First-principles data

1. GaAl7O12 (gallium aluminum oxide) (R-3), n-type carriers: r2SCAN with spin–orbit coupling highest power factor over relaxation time (300 K) 2.7 ×10¹⁰ W/(m K² s), highest power factor over relaxation time (600 K) 7.4 ×10¹⁰ W/(m K² s), highest power factor over relaxation time (900 K) 13 ×10¹⁰ W/(m K² s)
2. A15 Mo3Sn: DFT-PBEsol volume 16 Å³ per atom
3. C22H14Cl2O (Pc): r2SCAN+rVV10 shifted to the HSE06 gap refractive index at long wavelengths 1.92, electronic permittivity 3.69, refractive index at 589 nm 2.04, birefringence at long wavelengths 0.256, birefringence at 589 nm 0.325, Abbe number 8.4
4. LuNbO4(110)/BiTaO4(100) interface: r2SCAN+rVV10 with HSE06 band edges valence offset (film less substrate) 0.03 eV, conduction offset (film less substrate) 1.02 eV
5. LaCu2In4 (Pnma): DFT-r2SCAN states at the Fermi level per eV per atom of its element (La 5d) 0.54, states at the Fermi level per eV per atom of its element (La 4f) 0.096, states at the Fermi level per eV per atom of its element (Cu 3d) 0.070, states at the Fermi level per eV per atom of its element (In 5s) 0.063, states at the Fermi level per eV per atom of its element (In 5p) 0.24
6. RbZn4(BO3)3 (P2/c): DFT-r2SCAN elastic constant (C46) 5.4 GPa
7. Mg3Pt4Sn intermetallic (I4/mmm): DFT-r2SCAN shear modulus 65.1 GPa, Young's modulus 170 GPa, Poisson ratio 0.31, density 12.6 g/cm³, hydrostatic bulk modulus 147 GPa, universal anisotropy index 0.50
8. YRu4Sn6 intermetallic (I-42m): DFT-r2SCAN (remark: metallic, and in good metals electrons carry most of the heat) electronic thermal conductivity by Wiedemann Franz at 300 K 2.7 W/(m K), bulk over shear modulus 2.10, longitudinal sound speed 4.97 km/s, transverse sound speed 2.68 km/s, mean sound speed 3.00 km/s, Debye temperature 323 K, minimum lattice thermal conductivity 0.76 W/(m K)
9. AgPS3 (C2/m): r2SCAN+rVV10 net moment 0.0 μB per atom
10. Zr5V (C2/m): MACE-MPA-0 (machine-learned potential) energy of formation 0.1 eV per atom
11. PbTi3O7(001) on hexagonal MoS2(0001): r2SCAN+rVV10 work of separation 0.31 J/m², shortest distance across 3.09 Å, interface dipole -0.18 eV
12. CaSnF6(01-12) on InGa3N4(010) [wurtzite (11-20)]: r2SCAN+rVV10 work of separation 1.60 J/m², shortest distance across 1.94 Å, interface dipole 0.35 eV
13. Sn4SiGe3 (Pmm2): DFT-PBEsol density of states within about 0.2 eV of the Fermi level 0.131 states/eV per atom
14. monoclinic indium orthotantalate, Cr(Ta), in the growth limit that most favours this defect: r2SCAN with HSE06 band edges (remark: further charges may be stable) formation energy with Fermi level at valence band top (charge -1) 3.59 eV, formation energy with Fermi level at valence band top (charge -2) 6.78 eV
15. Sr6Rh2Ag (P-31m): DFT-r2SCAN reflectance (450 nm) 48 %, reflectance (550 nm) 51 %, reflectance (633 nm) 52 %, reflectance (650 nm) 52 %
16. MgFeScO4 (magnesium iron scandium oxide) (Imma): r2SCAN+U electrons per atom (filled shells, Fe 3d) 5.7, band centre from the valence band top (filled shells, Fe 3d) -5.10 eV, electrons per atom (filled shells, Sc 3d) 1.2, band centre from the valence band top (filled shells, Sc 3d) -2.53 eV, electrons per atom (filled shells, O 2p) 5.2, band centre from the valence band top (filled shells, O 2p) -1.92 eV
17. NH4ZnBP2O8 (P-1): DFT-r2SCAN energy above hull 0.0 meV/atom, cohesive energy 4.83 eV/atom, density 2.68 g/cm³ [measured: density = 2.687 g/cm³ (triclinic, X-ray density)]
18. CaGe4O9 (C2), V(O), Wyckoff position 4c at (0.22, 0.67, 0.4), growth conditions giving the defect its lowest formation energy: r2SCAN with HSE06 band edges (remark: further charges may be stable) formation energy with Fermi level at valence band top (charge +2) -5.20 eV, formation energy with Fermi level at valence band top (charge +1) -1.56 eV, formation energy with Fermi level at valence band top (charge 0) 0.89 eV
19. Dy2Al intermetallic (Pnma): DFT-r2SCAN elastic constant (C11) 95.9 GPa, elastic constant (C12) 30.1 GPa, elastic constant (C13) 32.7 GPa, elastic constant (C22) 104 GPa, elastic constant (C23) 53.4 GPa, elastic constant (C33) 90.3 GPa
20. Cs2RbGdF6 (P21/c): DFT-r2SCAN hole mass (along b) 19 m_e, hole mass (at 2° from a) 20 m_e, hole mass (at 2° from the normal to the ab plane) 22 m_e
21. Zn3Mo2O9 (P21/m), Zn vacancy, site 2e at 0.1 0.25 0.76: r2SCAN with HSE06 band edges zero phonon line (electron capture at charge -1) 2.75 eV, relaxation energy (electron capture at charge -1) 0.75 eV, mean phonon energy (electron capture at charge -1) 57 meV, lower bound on the Huang Rhys factor (electron capture at charge -1) 13.3, classical barrier to nonradiative capture (electron capture at charge -1) 1.32 eV, emission peak if radiative (electron capture at charge -1) 1.99 eV
22. InAl3Sb4 (Cm): PET-OMat-S (machine-learned potential) lowest optical phonon at the zone centre (negative if imaginary) 38.00 cm⁻¹
23. BaAl2Se4 (barium aluminum selenide) (Cccm): r2SCAN+rVV10 nearest neighbours (Al–Se) 2.38 Å, nearest neighbours (Ba–Se) 3.37 Å
24. GaN5 (gallium nitride) (Cm): DFT-HSE06 calculated band gap 4.6 eV